Mo-Cu-Ga compound Mo2CuGa5 (P-4m2, no. 115) / r2SCAN / percentage of solar radiation absorbed by an opaque slab: 52 % / visible light transmittance of a 10 nm film: 20 % / energy width ΔE of the hyperbolic window: 0.00 eV / mean imaginary dielectric constant ε₂ due to interband transitions at wavelengths of 800 to 2500 nm: 12
Zr-Ni-Rh-Al compound ZrNiRhAl (F-43m, no. 216) / r2SCAN / percentage of solar radiation absorbed by an opaque slab: 48 % / visible light transmittance of a 10 nm film: 32 % / mean imaginary dielectric constant ε₂ due to interband transitions at wavelengths of 800 to 2500 nm: 51